DFT results

- K₃Co(NO₂)₆ (space group No. 202): r2SCAN+U number of 3p electrons per potassium atom in filled states 6.0, band center ε_3p − E_VBM of occupied K states -11.55 eV, number of 3d electrons per cobalt atom in filled states 7.5, band center ε_3d − E_VBM of occupied Co states -1.89 eV, number of 2p electrons per nitrogen atom in filled states 2.6, band center ε_2p − E_VBM of occupied N states -7.04 eV
- Y₂MgSe₃ (space group No. 139): r2SCAN meta-GGA heat of formation -1.80 eV per atom
- Sn₂O(C₄O₄)·H₂O (space group No. 12): HSE06 hybrid DFT calculated band gap energy E_g of the free-standing monolayer 3.67 eV
- BaGaAlSe₄ (space group No. 125), temperature: 600 K: r2SCAN+rVV10 median free path of the heat carriers 10 nm, median heat-carrier speed 1.8 km/s, median lifetime of heat-carrying phonons 5.8 ps
- NbRuSb (110) with a hexagonal C (0001) overlayer: r2SCAN+rVV10 (remark: this method failed a lab check: work of separation) W_sep 0.42 J/m^2
- Cs2MoOS3 (space group Pnma): r2SCAN+rVV10 calculated band-gap energy 2.15 eV
- Cs₂CaMgF₆(100) surface (space group No. 221): r2SCAN+rVV10 surface energy σ 0.47 J/m^2
- MoCuAl₂ (space group No. 123), -1.2% isotropic strain within the (100) plane: DFT (PBEsol) reflectivity at 589 nm 48.22 %, index of refraction n for 589 nm light 3.229, k at 589 nm 2.657, index of refraction n for 193 nm light 2.051, k at 193 nm 2.544
- NH4MgPO4·6H2O (space group Pmn21): r2SCAN+rVV10 mean N Bader volume 17.2 Å3, mean H Bader volume 1.8 Å3, mean Mg Bader volume 4.6 Å3, mean P Bader volume 2.8 Å3, mean O Bader volume 17.4 Å3
- HfZr₂Si₂ (space group No. 127): r2SCAN meta-GGA mean Hf Bader volume 18.2 Å3, mean Zr Bader volume 15.4 Å3, mean Si Bader volume 21.7 Å3
- CaCuP2O7 (space group P21/c): RPBE calculated E_g (direct) 0.91 eV
- tellurium dioxide (TeO₂) (space group No. 46): r2SCAN meta-GGA mass-specific isochoric heat capacity at 298 K 0.371 J g⁻¹ K⁻¹
- CuMgZnAlSe4 (space group I-4), Li on Mg's site: a hydrogen-like model (on r2SCAN's band mass) (remark: a hydrogen-like estimate) acceptor level position above E_v 0.19 eV, deepest defect level measured from the nearest band edge 0.19 eV
- skutterudite Sn₃Ir₂Te₃(314̄2) surface: r2SCAN meta-GGA surface energy σ 0.99 J/m^2
- 1T-chromium disulfide: PBEsol+DMFT calculated band-gap energy 0.00 eV
- inverse spinel zinc orthostannate (space group No. 91), temperature: 600, bands: hse06, carriers: holes, doping: 19: strained cells' levels (r2SCAN, without spin-orbit coupling) hole deformation potential 1.8 eV
- Sb₈O₈BrCl₃F₄ (space group No. 1): Meep, on r2SCAN+rVV10 with the gap of HSE06 wire-grid PER at 193 nm 50.4 dB
- Bi₄O₃(BO₃)₂ (space group No. 14): r2SCAN shifted to the HSE06 gap + spin-orbit coupling RI (long-wavelength limit) 2.26, ε_∞ 5.11, index of refraction n for 589 nm light 2.36, double refraction at long wavelengths 0.034, optical anisotropy Δn (589 nm) 0.036, Abbe's number 18
- KGdMgSe₃ (space group No. 63): r2SCAN+rVV10 m_e* along c 9.8 m0, m_e*[100] 15 m0
- MgV₄O₈ (space group No. 5): r2SCAN+U E_hull 83 meV/atom, crystallographic density D_x 4.06 g/cm3
- MnV₂S₄ (space group No. 12): r2SCAN + spin-orbit coupling net spin magnetization 0.10 T
- GdCu3(OH)6Cl3 (space group P-3m1): r2SCAN meta-GGA effective mass of conduction electrons within the a–b plane 17 m0
- YMgRh₄Ga₂ (space group No. 123): r2SCAN meta-GGA rhodium electric field gradient (V_zz) -1.96 ×10²¹ V/m², (V_xx − V_yy)/V_zz at the Rh site 0.01
- BiAs₂InSe₂Te₄ (space group No. 6), +1.5% isotropic strain within the (001) plane: DFT-LDA (remark: doubtful: the gap is so narrow that the bands may be crossed or inverted) calculated smallest direct gap 0.277 eV
- Lu₂Ta₂O₇Cl₂ (space group No. 12): r2SCAN shifted to the HSE06 gap RI (long-wavelength limit) 2.08, ε_∞ 4.32, index of refraction n for 589 nm light 2.12, double refraction at long wavelengths 0.030, optical anisotropy Δn (589 nm) 0.035, Abbe's number 37
- ScGaO3 (space group R-3), holes: HSE06 + spin-orbit coupling S (300 K, doping 1e+18 cm⁻³) 783 μV K⁻¹, S (300 K, doping 1e+19 cm⁻³) 584 μV K⁻¹, S (300 K, doping 1e+20 cm⁻³) 387 μV K⁻¹, S (300 K, doping 1e+21 cm⁻³) 196 μV K⁻¹
- Li₂InGaS₄ (space group No. 82): r2SCAN meta-GGA E_hull 2 meV/atom, cohesion energy 3.69 eV per atom, crystallographic density D_x 3.17 g/cm3
- FrPbAs (space group No. 160): r2SCAN+rVV10 V/N 38.1 Å³/atom
- cadmium phosphorus triselenide (Cd₂P₂Se₆) (space group No. 148): r2SCAN+rVV10 square root of the per-axis mean-square displacement (MSD) of Cd at 298 K 0.155 Å, square root of the per-axis mean-square displacement (MSD) of P at 298 K 0.111 Å, square root of the per-axis mean-square displacement (MSD) of Se at 298 K 0.129 Å
- Fe₃Co₄Pd₃ (space group No. 156): EAM (force field) lowest optical phonon frequency at Γ (imaginary shown as negative) 32.01 1/cm
- BaAl₂GeS₆ (space group No. 1): HSE06 hybrid DFT ε_∞ 4.74, refractive index (RI) 2.18, birefringence δ 0.065, sub-bandgap reflectance 0.137, α_el 31.2 Å³ per formula unit
- chromium(II) orthosilicate (Cr₂SiO₄) (space group No. 70): HSE06 hybrid DFT maximum on-site magnetic moment 3.01 μ_B, magnetisation μ_0M 0.00 T, energy gain of the FM state over the most stable alternative spin configuration -136 meV per magnetic atom